{"formula": "CsRbNa2S2", "sg": "P4mm", "xc": "r2SCAN+rVV10", "calculated Eg^dir [eV]": 3.08}
{"formula": "monoclinic Na₃PaSn₂S₆", "sg": "C2/m", "xc": "r2SCAN", "calculated Eg^dir [eV]": 1.26, "calculated band gap in the presence of spin-orbit coupling [eV]": 1.07}
{"formula": "KTP-type CsTiO(AsO₄)", "xc": "HSE06", "calculated Eg^dir [eV]": 4.73, "calculated band gap in the presence of spin-orbit coupling [eV]": 4.73}
{"formula": "tetragonal K₅Ag₄TbCu₄F₃₂", "sg": "P4", "xc": "HSE06", "remark": "4f levels left out", "calculated Eg^dir [eV]": 3.64}
{"formula": "triclinic Na₄MnO₄", "sg": "P1̄", "xc": "HSE06", "calculated Eg^dir [eV]": 2.53}
{"formula": "orthorhombic Li₃Sr₂NbN₄", "sg": "Pnnm", "xc": "HSE06", "calculated Eg^dir [eV]": 3.14, "calculated band gap in the presence of spin-orbit coupling [eV]": 3.14}
{"formula": "(SF3)(BF4)", "sg": "P212121", "xc": "HSE06", "calculated Eg^dir [eV]": 7.52}
{"formula": "tetragonal barium titanium germanate (Ba₂TiGe₂O₈)", "sg": "P4bm", "xc": "GW (G0W0@r2SCAN)", "calculated Eg^dir [eV]": 6.39, "Z(VBM)": 0.77, "QP weight at the CBM": 0.85, "calculated band gap in the presence of spin-orbit coupling [eV]": 6.29, "calculated Eg^dir (with SOC) [eV]": 6.39}
{"formula": "orthorhombic CsNa₃I₄", "sg": "Cmmm", "xc": "HSE06", "calculated Eg^dir [eV]": 4.33, "calculated band gap in the presence of spin-orbit coupling [eV]": 4.00, "calculated Eg^dir (with SOC) [eV]": 4.00}
{"formula": "triclinic RaFe₂(P₂O₇)₂", "sg": "P1̄", "xc": "HSE06", "calculated Eg^dir [eV]": 4.13, "calculated band gap in the presence of spin-orbit coupling [eV]": 4.11}
{"formula": "C5H7N5O2S", "sg": "P21/c", "xc": "r2SCAN+rVV10", "calculated Eg^dir [eV]": 3.17}
{"formula": "monoclinic TaOAt₂", "sg": "C2/m", "xc": "HSE06", "calculated Eg^dir [eV]": 1.54, "calculated band gap in the presence of spin-orbit coupling [eV]": 1.15, "calculated Eg^dir (with SOC) [eV]": 1.30}
{"formula": "hexagonal vanadium(II) oxide (VO)", "sg": "P6₃/mmc", "xc": "HSE06", "calculated Eg^dir [eV]": 3.40, "density [g/cc]": 5.65, "formation energy ΔEcp relative to the most competing phases [meV/atom]": 28, "measured": "VO (cubic, defect NaCl type, Fm-3m): density 5.76 g/cm³"}
{"formula": "monoclinic Na₃MoN₃", "sg": "Cc", "xc": "HSE06", "calculated Eg^dir [eV]": 2.55, "density [g/cc]": 3.25, "formation energy ΔEcp relative to the most competing phases [meV/atom]": -57}
{"formula": "beta-KCeF₄", "xc": "r2SCAN+U", "calculated Eg^dir [eV]": 1.98}
{"formula": "In2SnSe", "sg": "I-42d", "xc": "HSE06", "calculated Eg^dir [eV]": 0.13}